First-principles data

When tetragonal ordered RhIn0.5Ga0.5 (P4/mmm) is calculated with DFT-r2SCAN, the ε_2^inter(0.5 eV) is 26, the ε_2^inter(0.75 eV) is 22, the ε_2^inter(1 eV) is 19, the ε_2^inter(1.25 eV) is 18, the ε_2^inter(1.5 eV) is 16 and the ε_2^inter(2 eV) is 14.